DFT results

According to VASP (PBE+U), the Ag(100)/MgO/MgO/NiO stack under 0.5% compressive strain has a work function of 3.65 eV, an ordering energy of 49.1 meV and a work of separation of 0.393 J/m².